Computed values

MnCa<sub>2</sub>F<sub>6</sub> (P-3m1, trigonal) by HSE06 → volume 12.9 Å^3/atom
BiAgOTe (P4/nmm, tetragonal) by SevenNet-l3i5 (machine-learned potential) → volume 21.8 Å^3/atom
K2LiFeO3 (Cmme) by r2SCAN → volume 14.6 Å^3/atom
W<sub>3</sub>Ta<sub>5</sub> (P4/mmm, tetragonal) by r2SCAN → volume 17.1 Å^3/atom